formula; space group; system; method; remark; result
tetragonal Li2S4Te; I-42m; -; vdW-DF2; -; electron effective mass m* 1.35 m₀
tetragonal CoRhSn4; I4/mcm; -; r²SCAN; -; "mean Bader effective charge QB of Co -0.03 e; mean Bader effective charge QB of Rh -0.89 e; mean Bader effective charge QB of Sn 0.23 e"
tetragonal MnNi2Pt; P4/mmm; -; GGA-PBEsol; -; B0 213 GPa
cubic Cu3O4P; P-43m; p-type conduction; HSE06+SOC; -; "thermopower S with 1e+18 carriers/cm³ at 300 K 674 uV/K; thermopower S with 1e+19 carriers/cm³ at 300 K 476 uV/K; thermopower S with 1e+20 carriers/cm³ at 300 K 281 uV/K; thermopower S with 1e+21 carriers/cm³ at 300 K 111 uV/K"
rhombohedral LiNbO6Sr3; R-3c; -; r²SCAN; -; "Sr quadrupolar coupling magnitude 31.0 MHz; highest zero-field quadrupole resonance frequency of the Sr nuclei 4.91 MHz; zz component of the Nb electric-field-gradient tensor in its principal axis system -0.94 ×10²¹ V/m²; electric field gradient asymmetry η at the niobium nucleus 0.00; Nb quadrupolar coupling magnitude 7.28 MHz; highest zero-field quadrupole resonance frequency of the Nb nuclei 1.21 MHz"
tetragonal AcO7Rb2Ta2; I4/mmm; -; r²SCAN; -; "zz component of the Ta electric-field-gradient tensor in its principal axis system -13.1 ×10²¹ V/m²; electric field gradient asymmetry η at the tantalum nucleus 0.00; Ta quadrupolar coupling magnitude 1008 MHz; highest zero-field quadrupole resonance frequency of the Ta nuclei 216 MHz"
monoclinic Cu2HgSeSiTe3; Cm; electron carriers; r²SCAN+SOC; The undoped crystal's own electrons and holes change the coefficient by 10 μV/K or more up to 10¹⁸ per cm³ at 300 K, up to 10¹⁹ at 600 K and up to 10¹⁹ at 900 K, and the second set's often at heavier doping and lower temperature too. Those values hang on the gap, and on giving electrons and holes the same relaxation time. r2SCAN usually makes a gap too narrow. HSE06 gives these bands a gap of 0.59 eV; "peak relaxation-time-normalized power factor at 300 K with S at least 100 μV K⁻¹ in absolute value 1.8 ×10¹⁰ W/(m K² s); peak relaxation-time-normalized power factor at 600 K with S at least 100 μV K⁻¹ in absolute value 7.3 ×10¹⁰ W/(m K² s); peak relaxation-time-normalized power factor at 900 K with S at least 100 μV K⁻¹ in absolute value 20 ×10¹⁰ W/(m K² s)"
tetragonal Ga2RuSc3; P4/mmm; -; r²SCAN; -; B0 104 GPa
Tl5CmS4; C2/m; -; HSE; -; "computed smallest direct gap 1.02 eV; computed band gap in the presence of spin-orbit coupling 0.81 eV"
LaTe2; C2/m; -; r²SCAN; -; mean first-shell distance at the Te site 3.222 angstrom
orthorhombic IrNbRhRu; Pmmm; -; r²SCAN; -; "zz component of the Rh electric-field-gradient tensor in its principal axis system -1.98 ×10²¹ V/m²; electric field gradient asymmetry η at the rhodium nucleus 0.38"
MgNbRh2; Fm-3m; -; r²SCAN; -; "electron occupation of the 4d subshell per niobium atom 4.2; centre of gravity of the occupied Nb 4d states with respect to the Fermi energy -3.45 eV; electron occupation of the 4d subshell per rhodium atom 8.4; centre of gravity of the occupied Rh 4d states with respect to the Fermi energy -3.38 eV"
Ba2Rh2Zn; R-3m; -; r²SCAN+rVV10; -; "energy of exfoliation 28.4 meV/Å^2; exfoliation energy per atom 99 meV atom⁻¹; rigid-layer exfoliation energy 34.5 meV/Å^2; interlayer binding energy for an energetically more favourable stacking 29.6 meV/Å^2; density of states D(EF) of the free-standing layer 0.49 per eV per atom"
gamma-O7Si2Y2; -; substitutional Al on the Si site; r²SCAN with HSE06 band edges; further charges may be stable; 300 K emission peak width (FWHM) for capture of a CBM electron by the 0 charge state 0.67 eV
orthorhombic CuNi3Y4; Pmm2; -; r²SCAN; -; "R at λ = 450 nm 53 %; R at λ = 550 nm 57 %; R at λ = 633 nm 57 %; R at λ = 650 nm 57 %"
tetragonal Ga4PtRh; P4/mmm; -; r²SCAN; -; "bare conduction-electron plasma energy Ep 7.72 eV; lowest bulk plasmon energy 14.92 eV; negative of the ratio of the real to the imaginary part of the permittivity at 633 nm 2.3; percentage of solar radiation absorbed by an opaque slab 25 %; luminous transmittance of a 10 nm thick film 49 %; hyperbolic bandwidth 0.00 eV"